r2SCAN run on intermetallic Sc2MgPd4In [P4/mmm] finished: bulk modulus = 122 GPa
r2SCAN run on Gd2GaGe (gadolinium gallium germanide) [Amm2] finished: net magnetic moment = 3.8 μB per atom
PBEsol run on calcium digermanide [P42/mnm] finished: density of states within about 0.2 eV of the Fermi level = 0.390 states/eV per atom
r2SCAN run on MgSi2 [R-3m] finished: volume = 19 Å³ per atom
r2SCAN run on intermetallic VWMo4 [Cmmm] finished: electrons per atom (filled shells, V 3d) = 3.8, band centre from the Fermi level (filled shells, V 3d) = -1.95 eV, electrons per atom (filled shells, W 5d) = 4.8, band centre from the Fermi level (filled shells, W 5d) = -2.96 eV, electrons per atom (filled shells, Mo 4d) = 5.2, band centre from the Fermi level (filled shells, Mo 4d) = -2.76 eV
r2SCAN run on intermetallic Sc8CoAl3 [P63mc] (remark: metallic, and in good metals electrons carry most of the heat) finished: bulk over shear modulus = 1.47, longitudinal sound speed = 6.38 km/s, transverse sound speed = 3.81 km/s, mean sound speed = 4.22 km/s, Debye temperature = 458 K, minimum lattice thermal conductivity = 1.0 W/(m K)
MACE-MPA-0 (machine-learned potential) run on Al4Te3Se3 [Cm] finished: formation energy = -0.7 eV per atom
PBEsol run on La4GeTe3 [Cmmm] finished: density of states within about 0.4 eV of the Fermi level = 0.468 states/eV per atom
r2SCAN+rVV10 run on Ba2N2Te [C2/m] finished: quadrupole coupling size (N) = 0.700 MHz, highest NQR line (N) = 0.547 MHz, field gradient Vzz (Te) = 5.58 ×10²¹ V/m², field gradient's asymmetry (Te) = 0.15
r2SCAN run on intermetallic Ba9Al4 [I4/m] finished: plasma frequency = 1.49 eV, rms Fermi velocity = 1.75 ×10⁵ m/s, resistivity times mean free path = 42.2 ×10⁻¹⁶ Ω m², lowest plasma frequency = 1.43 eV, highest plasma frequency = 1.61 eV, resistivity times mean free path along best axis = 35.8 ×10⁻¹⁶ Ω m²
r2SCAN run on amorphous Hf0.86Zr0.08Al0.06O1.97 (remark: a learned potential made the glass) finished: static dielectric constant = 19.870
r2SCAN+rVV10 run on amorphous Ge9In7S12Te72 (remark: a learned potential made the glass; this method failed its lab check; its conductivities tend to be low) finished: Allen-Feldman thermal conductivity at 300 K = 0.131 W/(m K), thermal diffusivity at 300 K = 0.113 mm²/s